Formula & Symmetry & Theory & Result \\
\hline
GaAlNSb & P3m1 & DFT (PBE) & conventional cell volume (4 atoms) 75.87 Å³ \\
As$_{2}$PTe$_{3}$I$_{3}$ & P31m & optB86b-vdW & unit cell volume (Z = 1) 278.8 Å³; volume per atom 30.98 Å³ \\